DFT results

At the hybrid DFT (HSE06) level, AuSb₂As (space group Pmm2, no. 25) shows a bandgap calculated with spin–orbit coupling (SOC) of 0.00 eV.
According to DFT (r2SCAN), CaScMgPt₂ (space group I4̄m2, no. 119) has a bandgap calculated with spin–orbit coupling (SOC) of 0.00 eV.